## m-hafnia, S–W defect pair (S(O)–W(Hf))
hybrid DFT (HSE06) results
remark: S_O–W_Hf(+8) may not be converged; the host may rearrange around S_O–W_Hf(+8); the host may rearrange around S_O(+6); S_O(+6) may not be converged; a level of S_O–W_Hf may be missing
binding energy (positive if they attract) (S_O(+6) + W_Hf(+2) → S_O–W_Hf(+8)): -2.05 eV